Simulation summary

r2SCAN predicts that Er2FeC4 [Ibam] has a cell volume (28 atoms) of 348.3 Å³. PBE+U gives Cu2O [Pn-3m] a volume of the conventional unit cell of 81.85 Å³, a number of atoms in the cell of 6 and a volume per atom of 13.64 Å³. LDA gives Li2H6PtO6 [P-3] a volume of the unit cell of 99.20 Å³ and a number of formula units Z of 1. mBEEF gives LiGaS2 [I-42d] a volume of the unit cell of 316.5 Å³ and a number of atoms in the cell of 16. PBEsol gives Hg3Zn3Se4Te2 [Cm] a volume of the unit cell of 658.6 Å³ and a number of formula units Z of 2. PET-MAD-S 1.6 (machine-learned potential) gives ordered Li2S0.5Se0.5 [P4/mmm] a volume of the unit cell of 99.48 Å³ and a number of atoms in the cell of 6. r2SCAN gives ordered Mg0.5Hg0.5Se [I-42d] a unit cell volume (16 atoms) of 445.1 Å³ and a volume per atom of 27.82 Å³. HSE06 gives TlLu6Sc5O18 [Cm] a volume of the conventional unit cell (60 atoms) of 790.8 Å³. r2SCAN predicts that ZnS2 [Pa-3] has a unit cell volume (12 atoms) of 210.5 Å³. r²SCAN+rVV10 predicts that RbPrS2 [R-3m] has a unit cell volume (hexagonal axes) of 354.7 Å³ and a number of formula units Z of 3. r²SCAN+rVV10 predicts that NaIn5S8 [F-43m] has a unit cell volume (56 atoms) of 1301 Å³. r2SCAN predicts that Ti2Ni2In [P4/mbm] has a cell volume V (10 atoms) of 147.3 Å³. HISS predicts that InGaAl2B2Sb6 [Cm] has a cell volume of 621.2 Å³, a number of formula units Z of 2 and a volume per atom of 25.88 Å³. r2SCAN predicts that Zr4Co2In4Ga [P2/m] has a unit cell volume of 216.4 Å³, a number of formula units Z of 1 and a volume per atom of 19.67 Å³. LDA predicts that Ca2RuN2 [I4/mmm] has a unit-cell volume of 148.2 Å³ and a number of atoms in the cell of 10. PBE gives Fe3Cu2Zn8 [I-42m] a unit cell volume of 702.0 Å³, a number of formula units Z of 4 and a volume per atom of 13.50 Å³.